compound, symmetry, system, method, remark, result
Ba3MnRu2O9, P-3m1, -, HSE06, -, calculated least direct gap 1.94 eV
AlSe, R3m, -, r²SCAN+D3(BJ), -, lowest optical phonon at the zone centre (negative if imaginary) 66.48 cm⁻¹; mean lattice thermal conductivity at 300 K 25.40 W/(m K); lattice thermal conductivity across the c axis at 300 K 37.23 W/(m K); lattice thermal conductivity along the c axis at 300 K 1.723 W/(m K); mean lattice thermal conductivity at 300 K with a single isotope of each element 29.04 W/(m K)
TeSe5, C2, "interstitial H, in the growth that favours it most", r²SCAN+rVV10 with HSE06 band edges, -, formation energy with Fermi level at valence band top (charge +1) 0.91 eV; formation energy with Fermi level at valence band top (charge 0) 2.02 eV; formation energy with Fermi level at valence band top (charge -1) 2.32 eV
Tl3NpSn2Se6, C2/m, -, r²SCAN+rVV10, -, formation energy -0.76 eV per atom
HfGeVO6, P4_2nm, -, r²SCAN+U, -, mean Bader basin volume (Hf) 9.8 Å³; mean Bader basin volume (Ge) 6.2 Å³; mean Bader basin volume (V) 7.0 Å³; mean Bader basin volume (O) 12.0 Å³
Cu3VPO8, P-1, disordered solid solution, r2SCAN, -, mixing energy 5.4 meV/atom; interaction parameter 0.140 eV per shared site; net spin moment 0.00 μB/atom; density 4.47 g/cm³; volume above Vegard's law 0.0 %
GdCuO2, P6_3/mmc, (0001)-plane biaxial strain: -1%, rigid-ion Morse (force field), doubtful: it relaxed to a cell whose proportions differ from the given one's by over 8%; without LO-TO splitting, highest zone-center phonon 781 cm⁻¹
TeSe2, P21/c, -, r²SCAN+rVV10, -, field gradient Vzz (Te) -99.3 ×10²¹ V/m²; field gradient's asymmetry (Te) 0.19